When Au2MgSrLi (space group I-4m2) is calculated with r²SCAN, the field gradient Vzz (Li) is 0.01 ×10²¹ V/m², the field gradient Vzz (Sr) is 3.19 ×10²¹ V/m², the field gradient's asymmetry (Sr) is 0.00, the quadrupole coupling size (Sr) is 23.5 MHz, the highest NQR line (Sr) is 3.92 MHz and the field gradient Vzz (Mg) is -0.19 ×10²¹ V/m².
We ran r²SCAN+rVV10 on ThKCs2At6 (space group P4/mmm) and found that its field gradient Vzz (Cs) is 0.13 ×10²¹ V/m², its field gradient's asymmetry (Cs) is 0.25, its quadrupole coupling size (Cs) is 0.011 MHz and its highest NQR line (Cs) is 0.002 MHz.
When CuLaBaSe3 (space group Pnma) is calculated with r²SCAN+rVV10, the field gradient Vzz (Ba) is 2.05 ×10²¹ V/m², the field gradient's asymmetry (Ba) is 0.84, the quadrupole coupling size (Ba) is 11.7 MHz, the highest NQR line (Ba) is 6.52 MHz, the field gradient Vzz (La) is 3.58 ×10²¹ V/m² and the field gradient's asymmetry (La) is 0.26.
We ran r²SCAN on Ag5SbS6 (space group C2/m) and found that its field gradient Vzz (Sb) is 1.48 ×10²¹ V/m², its field gradient's asymmetry (Sb) is 0.71, its quadrupole coupling size (Sb) is 19.4 MHz and its highest NQR line (Sb) is 5.40 MHz.
When Mo3Ti2Si4 (space group P2_1/c) is calculated with r²SCAN, the field gradient Vzz (Ti) is 0.86 ×10²¹ V/m², the field gradient's asymmetry (Ti) is 0.32, the quadrupole coupling size (Ti) is 5.11 MHz and the highest NQR line (Ti) is 1.08 MHz.
We ran r²SCAN on UNiKS4 (space group P2_1/m) and found that its field gradient Vzz (K) is 1.11 ×10²¹ V/m², its field gradient's asymmetry (K) is 0.36, its quadrupole coupling size (K) is 1.61 MHz, its highest NQR line (K) is 0.825 MHz, its field gradient Vzz (Ni) is 6.30 ×10²¹ V/m² and its field gradient's asymmetry (Ni) is 0.41.
We ran r²SCAN+rVV10 on Cs3Y2I9 (space group P63/mmc) and found that its field gradient Vzz (Y) is 0.93 ×10²¹ V/m² and its field gradient's asymmetry (Y) is 0.00.
When YZrTaN3 (space group P21/m) is calculated with r²SCAN, the field gradient Vzz (Ta) is 5.96 ×10²¹ V/m², the field gradient's asymmetry (Ta) is 0.85, the quadrupole coupling size (Ta) is 457 MHz and the highest NQR line (Ta) is 90.3 MHz.
When Ga2Pd2Y (space group I4/mmm) is calculated with r²SCAN, the field gradient Vzz (Ga) is -2.69 ×10²¹ V/m², the field gradient's asymmetry (Ga) is 0.00, the quadrupole coupling size (Ga) is 11.1 MHz and the highest NQR line (Ga) is 5.57 MHz.
We ran r²SCAN on Mn2ZrGeC (space group Cmcm) and found that its field gradient Vzz (C) is -2.17 ×10²¹ V/m² and its field gradient's asymmetry (C) is 0.18.
We ran r²SCAN+rVV10 on C26H20MnN10O4S2 (space group P-1) and found that its field gradient Vzz (Mn) is -4.86 ×10²¹ V/m², its field gradient's asymmetry (Mn) is 0.20, its quadrupole coupling size (Mn) is 38.8 MHz, its highest NQR line (Mn) is 11.5 MHz, its field gradient Vzz (S) is 20.3 ×10²¹ V/m² and its field gradient's asymmetry (S) is 0.01.
When Ga4WTi5 (space group P4/mmm) is calculated with r²SCAN, the field gradient Vzz (W) is 10.6 ×10²¹ V/m² and the field gradient's asymmetry (W) is 0.00.
We ran r²SCAN on Ta3Ti3Sb2 (space group R32) and found that its field gradient Vzz (Ti) is -2.92 ×10²¹ V/m², its field gradient's asymmetry (Ti) is 0.01, its quadrupole coupling size (Ti) is 17.4 MHz, its highest NQR line (Ti) is 3.73 MHz, its field gradient Vzz (Ta) is 5.80 ×10²¹ V/m² and its field gradient's asymmetry (Ta) is 0.30.
We ran r²SCAN+U on Li2V6O15 (space group C2/m) and found that its field gradient Vzz (Li) is 0.12 ×10²¹ V/m², its field gradient's asymmetry (Li) is 0.54, its quadrupole coupling size (Li) is 0.116 MHz and its highest NQR line (Li) is 0.061 MHz.
When Bi3La5 (space group P6_3/mcm) is calculated with r²SCAN+rVV10, the field gradient Vzz (Bi) is 13.0 ×10²¹ V/m², the field gradient's asymmetry (Bi) is 0.78, the quadrupole coupling size (Bi) is 132 MHz and the highest NQR line (Bi) is 20.9 MHz.
When Sr2BiSbSe5 (space group Cmc21) is calculated with r²SCAN+rVV10, the field gradient Vzz (Bi) is -10.6 ×10²¹ V/m², the field gradient's asymmetry (Bi) is 0.01, the quadrupole coupling size (Bi) is 108 MHz, the highest NQR line (Bi) is 18.0 MHz, the field gradient Vzz (Sb) is -7.59 ×10²¹ V/m² and the field gradient's asymmetry (Sb) is 0.14.
When Ba2ScO4 (space group I4/mmm) is calculated with r²SCAN, the field gradient Vzz (Ba) is -5.09 ×10²¹ V/m², the field gradient's asymmetry (Ba) is 0.00, the quadrupole coupling size (Ba) is 29.0 MHz, the highest NQR line (Ba) is 14.5 MHz, the field gradient Vzz (Sc) is 1.00 ×10²¹ V/m² and the field gradient's asymmetry (Sc) is 0.00.
When Sn2BaGe2 (space group I4/mmm) is calculated with r²SCAN, the field gradient Vzz (Ba) is -2.40 ×10²¹ V/m², the field gradient's asymmetry (Ba) is 0.00, the quadrupole coupling size (Ba) is 13.7 MHz, the highest NQR line (Ba) is 6.86 MHz, the field gradient Vzz (Sn) is -11.5 ×10²¹ V/m² and the field gradient's asymmetry (Sn) is 0.00.
When In2Ca3Br8 (space group C2/m) is calculated with r²SCAN+rVV10, the field gradient Vzz (In) is -2.05 ×10²¹ V/m², the field gradient's asymmetry (In) is 0.00, the quadrupole coupling size (In) is 38.2 MHz and the highest NQR line (In) is 6.37 MHz.
We ran r²SCAN on In4Ag6Ba (space group P-6) and found that its field gradient Vzz (Ba) is -1.01 ×10²¹ V/m², its field gradient's asymmetry (Ba) is 0.00, its quadrupole coupling size (Ba) is 5.74 MHz and its highest NQR line (Ba) is 2.87 MHz.
We ran r²SCAN on Cu3RhCa2Ge4 (space group P-4m2) and found that its field gradient Vzz (Ca) is -0.48 ×10²¹ V/m², its field gradient's asymmetry (Ca) is 0.70, its quadrupole coupling size (Ca) is 0.475 MHz, its highest NQR line (Ca) is 0.097 MHz, its field gradient Vzz (Rh) is -1.44 ×10²¹ V/m² and its field gradient's asymmetry (Rh) is 0.00.
We ran r²SCAN+rVV10 on C14H32Cl8Fe2N4O6 (space group P-1) and found that its field gradient Vzz (Fe) is -1.35 ×10²¹ V/m² and its field gradient's asymmetry (Fe) is 0.32.
We ran r²SCAN on Rb3AsF6 (space group R3) and found that its field gradient Vzz (As) is -13.4 ×10²¹ V/m², its field gradient's asymmetry (As) is 0.00, its quadrupole coupling size (As) is 101 MHz and its highest NQR line (As) is 50.4 MHz.
We ran r²SCAN on PtBaSbO6 (space group P312) and found that its field gradient Vzz (Ba) is -13.5 ×10²¹ V/m², its field gradient's asymmetry (Ba) is 0.19, its quadrupole coupling size (Ba) is 77.1 MHz, its highest NQR line (Ba) is 38.8 MHz, its field gradient Vzz (Sb) is 9.13 ×10²¹ V/m² and its field gradient's asymmetry (Sb) is 0.25.
We ran r²SCAN+rVV10 on Pd5CoSe12 (space group C2/m) and found that its field gradient Vzz (Co) is 1.96 ×10²¹ V/m², its field gradient's asymmetry (Co) is 0.02, its quadrupole coupling size (Co) is 19.9 MHz and its highest NQR line (Co) is 4.27 MHz.
When Mn2WV (space group P4/mmm) is calculated with r²SCAN, the field gradient Vzz (Mn) is 0.31 ×10²¹ V/m², the field gradient's asymmetry (Mn) is 0.00, the quadrupole coupling size (Mn) is 2.49 MHz and the highest NQR line (Mn) is 0.746 MHz.
We ran r²SCAN on Ru3GaGe2 (space group P4/mmm) and found that its field gradient Vzz (Ga) is 0.71 ×10²¹ V/m², its field gradient's asymmetry (Ga) is 0.00, its quadrupole coupling size (Ga) is 2.92 MHz, its highest NQR line (Ga) is 1.46 MHz, its field gradient Vzz (Ge) is -0.28 ×10²¹ V/m² and its field gradient's asymmetry (Ge) is 0.00.
We ran r²SCAN+rVV10 on C22H30CdCl2N10O6S2 (space group P-1) and found that its field gradient Vzz (Cd) is 2.21 ×10²¹ V/m², its field gradient's asymmetry (Cd) is 0.75, its field gradient Vzz (S) is 20.9 ×10²¹ V/m², its field gradient's asymmetry (S) is 0.18, its quadrupole coupling size (S) is 35.1 MHz and its highest NQR line (S) is 17.6 MHz.
When GaAuCa4 (space group C2/c) is calculated with r²SCAN, the field gradient Vzz (Ga) is 6.68 ×10²¹ V/m², the field gradient's asymmetry (Ga) is 0.34, the quadrupole coupling size (Ga) is 27.6 MHz and the highest NQR line (Ga) is 14.1 MHz.
We ran r²SCAN on ScBaNaF6 (space group P-31c) and found that its field gradient Vzz (Na) is 0.45 ×10²¹ V/m², its field gradient's asymmetry (Na) is 0.00, its quadrupole coupling size (Na) is 1.14 MHz, its highest NQR line (Na) is 0.570 MHz, its field gradient Vzz (Ba) is -2.82 ×10²¹ V/m² and its field gradient's asymmetry (Ba) is 0.00.
When Mn2AgS4 (space group Fd-3m) is calculated with r²SCAN, the field gradient Vzz (Ag) is 0.00 ×10²¹ V/m², the field gradient Vzz (Mn) is -1.13 ×10²¹ V/m², the field gradient's asymmetry (Mn) is 0.00, the quadrupole coupling size (Mn) is 8.99 MHz, the highest NQR line (Mn) is 2.70 MHz and the field gradient Vzz (S) is 0.23 ×10²¹ V/m².
When C6H8Mn3O10P2 (space group P2_1/c) is calculated with r²SCAN+rVV10, the field gradient Vzz (P) is -3.55 ×10²¹ V/m² and the field gradient's asymmetry (P) is 0.06.